First-principles data

DFT-PBE run on TaNbFe4In2 (space group R-3m) finished: unit cell volume (hexagonal axes, 24 atoms) = 344.8 Å³, volume per atom = 14.37 Å³
DFT-PBEsol run on Ba2SnPbO6 (space group I4/m) finished: unit cell volume = 296.8 Å³, number of formula units Z = 2, volume per atom = 14.84 Å³
DFT-r2SCAN run on Hf6TaN8 (space group Fm-3m) finished: unit cell volume = 720.0 Å³, number of formula units Z = 4
MS2 run on demicheleite-(Cl) (BiSCl) finished: unit cell volume = 325.1 Å³, number of atoms in the cell = 12
DFT-r2SCAN run on Ag4Al5 (space group P-1) finished: unit cell volume (9 atoms) = 147.4 Å³, volume per atom = 16.38 Å³
r²SCAN+D4 run on P3N3Br8Cl2 (space group Cm) finished: unit cell volume = 953.6 Å³, number of atoms in the cell = 32, volume per atom = 29.80 Å³
HSE03+SOC run on Au2AgGa (space group I4/mmm) finished: unit cell volume = 136.9 Å³, number of formula units Z = 2
DFT-r2SCAN run on Sc3Zr2Sb3 (space group P6_3/mcm) finished: unit cell volume = 366.2 Å³, number of atoms in the cell = 16
DFT-PBEsol run on Zn3Cd2HgTe6 (space group Cm) finished: unit cell volume = 744.8 Å³, number of formula units Z = 2
r²SCAN+rVV10 run on BaSr2V2O8 (space group R-3m) finished: unit cell volume (hexagonal axes, Z = 3) = 558.5 Å³
DFT-r2SCAN run on RbNaAg2Se2 (space group C2/m) finished: unit cell volume = 408.5 Å³, number of formula units Z = 2
PET-MAD-S 1.6+D3(BJ) (machine-learned potential) run on GaAlP2 (space group P2_1/m) finished: unit cell volume = 163.1 Å³, number of formula units Z = 2, volume per atom = 20.39 Å³
DFT-r2SCAN run on Au2ZnSiS4 (space group Pmn2_1) finished: unit cell volume = 338.5 Å³, number of formula units Z = 2, volume per atom = 21.16 Å³
r²SCAN+rVV10 run on BiAl2SbO6 (space group Pcc2) finished: unit cell volume = 256.6 Å³, number of formula units Z = 2, volume per atom = 12.83 Å³
PET-OMat-S (machine-learned potential) run on La2RuTe (space group R-3m) finished: unit cell volume (hexagonal axes, 12 atoms) = 361.9 Å³
MACE-MPA-0 (machine-learned potential) run on SrCaTa2N2O4 (space group Pm) finished: unit cell volume = 133.7 Å³, number of formula units Z = 1